Calculated properties

1. α-AgNpO5Se: r2SCAN meta-GGA spacing between the uppermost valence band and the next one of like spin 0.00 eV
2. Zr2SnSiTe2 (P-4m2): r2SCAN meta-GGA Zr 4d contribution to N(E_F) in states per eV per Zr atom 0.31, Sn 5s contribution to N(E_F) in states per eV per Sn atom 0.011, Sn 5p contribution to N(E_F) in states per eV per Sn atom 0.060, Si 3p contribution to N(E_F) in states per eV per Si atom 0.057, Te 5s contribution to N(E_F) in states per eV per Te atom 0.003, Te 5p contribution to N(E_F) in states per eV per Te atom 0.045
3. ZrO2 (P42/nmc), interstitial Ru: DD-RSH-CAM (remark: further charges may be stable) (+4/+3) level relative to the valence band maximum 1.45 eV, (+4/+3) level's depth below the conduction band minimum 5.21 eV, (+3/+2) level relative to the valence band maximum 2.70 eV, (+3/+2) level's depth below the conduction band minimum 3.96 eV, (+2/0) level relative to the valence band maximum 5.00 eV, (+2/0) level's depth below the conduction band minimum 1.66 eV
4. bilayer with SnS on top of HfS2: r2SCAN+rVV10 interlayer binding energy 17.1 meV/Å^2, interfacial distance 3.27 angstrom, interfacial dipole step ΔV -0.306 eV
5. Ag2Ti4O9 (silver titanium oxide) (C2/m), C(O) defect, Wyck. 4i, x/a = 0.48, y/b = 0, z/c = 0.14: r2SCAN with HSE06 band edges zero-phonon line for electron capture in charge state +4 1.69 eV, Franck–Condon shift for electron capture at charge +4 0.62 eV, average phonon energy ⟨ħω⟩ for electron trapping at a defect of charge +4 38 meV, spectral width of the emission at T = 300 K (e⁻ capture, initial q = +4) 0.46 eV
6. Rb2KRhF6 (Fm-3m), electrons: HSE06+SOC S at carrier concentration 1e+18 cm⁻³ and T = 900 K -815 μV K⁻¹, S at carrier concentration 1e+19 cm⁻³ and T = 900 K -617 μV K⁻¹, S at carrier concentration 1e+20 cm⁻³ and T = 900 K -418 μV K⁻¹, S at carrier concentration 1e+21 cm⁻³ and T = 900 K -219 μV K⁻¹
7. Ga4Cr2O9 (gallium chromium oxide) (P-3c1): r2SCAN+U mean phonon frequency ⟨ω⟩ for Ga atoms 235 cm-1, mean phonon frequency ⟨ω⟩ for Cr atoms 328 cm-1, mean phonon frequency ⟨ω⟩ for O atoms 490 cm-1
8. Re2SbO6 (C2/c): r2SCAN+SOC (remark: The undoped crystal's own electrons and holes change the coefficient by 10 μV/K or more up to 10²¹ per cm³ at 300 K, up to 10²¹ at 600 K and up to 10²¹ at 900 K, and the second set's often at heavier doping and lower temperature too. Those values, of which some even have their sign reversed, hang on the overlap, and on giving electrons and holes the same relaxation time. r2SCAN can close a real gap. HSE06 gives these bands no gap) intrinsic electrical conductivity in the most conductive direction divided by the relaxation time at 300 K 160 ×10¹⁸ per Ω m s, intrinsic electrical conductivity in the most conductive direction divided by the relaxation time at 600 K 150 ×10¹⁸ per Ω m s, intrinsic electrical conductivity in the most conductive direction divided by the relaxation time at 900 K 140 ×10¹⁸ per Ω m s, electrical conductivity divided by relaxation time (undoped, second-best conducting axis, 300 K) 140 ×10¹⁸ per Ω m s, electrical conductivity divided by relaxation time (undoped, second-best conducting axis, 600 K) 140 ×10¹⁸ per Ω m s, electrical conductivity divided by relaxation time (undoped, second-best conducting axis, 900 K) 130 ×10¹⁸ per Ω m s
9. Co2ScSnO6 (cobalt scandium tin oxide) (R3): r2SCAN+U E_f -2.09 eV/atom
10. Si0.03125Ge0.96875/ZnS0.5Te0.5 on Ge(110): HSE06+SOC valence-band offset (Si0.03125Ge0.96875 minus ZnS0.5Te0.5) 1.060 eV, calculated E_g(Si0.03125Ge0.96875) 0.724 eV, calculated E_g(ZnS0.5Te0.5) 2.200 eV
11. Rh-Co-Al compound RhCoAl2 (P4/mmm), ordering with P4/mmm symmetry, 67% of pairs unlike: r2SCAN meta-GGA (remark: doubtful) density of states within about 0.4 eV of the Fermi energy 0.257 states/eV per atom, near-E_F spin polarization 28.92 %, maximum site-projected spin moment 0.810 Bohr magnetons
12. CeScSb (cerium scandium antimonide) (I4/mmm): r2SCAN+rVV10 ε_2 at 0.5 eV excluding the intraband (Drude) term 32, ε_2 at 0.75 eV excluding the intraband (Drude) term 20, ε_2 at 1 eV excluding the intraband (Drude) term 15, ε_2 at 1.25 eV excluding the intraband (Drude) term 15, ε_2 at 1.5 eV excluding the intraband (Drude) term 12, ε_2 at 2 eV excluding the intraband (Drude) term 7.6